Formula; Symmetry; System; Functional; Remark; Result
TiN(001)/TiO2(101) (rutile structure) stack; -; -; r2SCAN+rVV10; this method failed a lab check: a work of adhesion's change between two substrates; "work of separation 1.14 J m-2; work of adhesion (limited to the metal's work of cohesion) 1.14 J m-2; angle of contact 111 °"
NiTi(PO4)2; P21/m; -; r2SCAN+U; -; "zz component of the Ni electric-field-gradient tensor in its principal axis system -8.80 ×10²¹ V/m²; (Vxx − Vyy)/Vzz at the Ni site 0.02; absolute value of eQV_zz/h at the nickel nucleus 34.5 MHz; highest zero-field quadrupole resonance frequency of the Ni nuclei 17.2 MHz; zz component of the Ti electric-field-gradient tensor in its principal axis system 5.39 ×10²¹ V/m²; (Vxx − Vyy)/Vzz at the Ti site 0.86"
HfAgKTe2Se; P21/m; Ni_{Hf} center, under the most favorable growth conditions for the defect; r2SCAN+rVV10 with HSE06 band edges; further charges may be stable; "ΔEf(q = -1) with the Fermi energy at the VBM 1.51 eV; ΔEf(q = -2) with the Fermi energy at the VBM 1.79 eV; ΔEf(q = -3) with the Fermi energy at the VBM 2.91 eV; ΔEf(q = -4) with the Fermi energy at the VBM 3.97 eV"
Rh0.75Zr2.25N4; Pnma; random alloy; r²SCAN; -; mean atomic volume 12 A^3/atom
Pu3Na3TeS8; R-3m; -; r²SCAN; -; "plutonium site moment 4.74 μ_B; tellurium site moment 0.03 μ_B"
Bi3ScS6; R-3; -; r2SCAN+rVV10; -; "average net Bader charge per Bi atom 1.43 e; average net Bader charge per Sc atom 1.87 e; average net Bader charge per S atom -1.03 e"
TaRuPtCu; F-43m; -; r²SCAN; -; "average net Bader charge per Ta atom 1.60 e; average net Bader charge per Ru atom -0.54 e; average net Bader charge per Pt atom -1.19 e; average net Bader charge per Cu atom 0.13 e"
MnSc6As2; P-62m; -; r²SCAN; -; "logarithmic volume derivative of the magnetic moment 0.99; bulk modulus under hydrostatic loading 73.9 GPa"
Al30.8Hf6.8Sr2.4O55.8N4.2 glass; -; -; r2SCAN+rVV10; a learned potential made the glass; "electronic dielectric constant εel 3.21; zero-frequency dielectric constant 11.1"
beta-Ni2As2O7; C2/m; -; r2SCAN+U; -; "linear strain along a (%) per 1% increase in volume 0.41; axial strain εb (%) at a volume strain of 1% 0.41; linear strain along c (%) per 1% increase in volume 0.24"
SnAlMn; P4/nmm; -; r2SCAN+DMFT at 600 K with a fixed double counting; -; "daylight transmittance of a 10 nm film of the metal from dynamical mean-field theory 21 %; paramagnetic gap from the DMFT optics calculation 0.0 eV; conductivity spectral weight from 0 to 0.5 eV in DMFT, normalised to its band-theory value 105 %; DMFT-calculated linear absorption coefficient for 5000 nm light 15.5 per μm; 5000 nm optical reflectivity within DMFT 72 %; α_sol (flat surface, DMFT) 48.4 %"
NpNaKBr6; P-31c; -; r2SCAN+rVV10; -; "energy above the ground-state hull 13 meV/atom; E_coh 3.53 eV/atom; mass per unit volume 4.06 g/cc; formation energy per atom including spin-orbit coupling -1.759 eV/atom"
V2SiO6; P21/m; -; r2SCAN+U; -; "mass per unit volume 3.83 g/cc; formation energy ΔEcp relative to the most competing phases 95 meV/atom"
SrYbSi4N7; P63mc; -; r²SCAN; -; electron band mass 9.30 m₀
PuNpLa2N6; P21/c; -; r²SCAN; -; E_f -1.4 eV/atom
LaPtSi2; Cmcm; (101) surface; r²SCAN; -; surface energy per unit area 1.3 J m-2
Al3Sr4Si; Pmm2; -; r²SCAN; -; "μ0M 0.021 T; Fermi-level spin polarization -6 %"
HfScN2; P4/mmm; -; r²SCAN; -; "electrical resistivity along the a axis at room temperature 10 micro-ohm cm; c-axis resistivity at room temperature 9.6 micro-ohm cm"
Li4Hf3S8; R-3m; -; r2SCAN shifted to the HSE06 gap; -; "computed excess of the optical onset over the energy gap 0.03 eV; lowest photon energy with direct absorption coefficient α_dir ≥ 10 μm⁻¹ 3.14 eV; direct-transition absorption coefficient α(589 nm) 0.00 per μm; photovoltaic efficiency limit of a 0.5 μm film from direct optical transitions 18.0 %"
Al2Co3V; P4/mmm; ε_[001] = -2.4%, uniaxial; PBEsol; -; lowest zone-center optical phonon frequency (negative if imaginary) 154.2 cm-1
Ba2La2CoTe2O12; R-3; -; HSE06; -; computed Eg^dir 3.98 eV
InCuSiTe4; I-4; -; r2SCAN+rVV10 and r2SCAN; -; "largest squared electromechanical coupling factor for thickness-shear vibration 0.9 %; max. e31,f (clamped film) 0.19 C m⁻²; highest figure of merit for piezoelectric energy harvesting 0.35 GPa"
Ir2MgSrSi; P4/nmm; -; r²SCAN; -; "Fermi-level DOS projected onto Sr 4d orbitals (per eV per Sr atom) 0.16; Fermi-level DOS projected onto Ir 5d orbitals (per eV per Ir atom) 0.20; Fermi-level DOS projected onto Si 3p orbitals (per eV per Si atom) 0.18"
C6H8Be2F6N4; C2/c; -; r2SCAN+SOC; -; "valence-band spin splitting 0.00 meV; spin-splitting parameter α of the valence band 0.00 eV Å; CB spin splitting 0.00 meV; spin-splitting parameter α of the conduction band 0.00 eV Å"